According to r²SCAN+rVV10, tetragonal AlGaCdSe4 (space group I-4) has a shear modulus of 22 GPa and a tensile modulus of 55 GPa.

At the DFT (r2SCAN) level, tetragonal PtNi2Hf (space group P4/mmm) shows a shear modulus of 103 GPa, a tensile modulus of 266 GPa, a Poisson ratio (ν) of 0.29, a ρ_calc of 14.7 g/cc, a K of 215 GPa and a universal anisotropy index A^U of 0.18.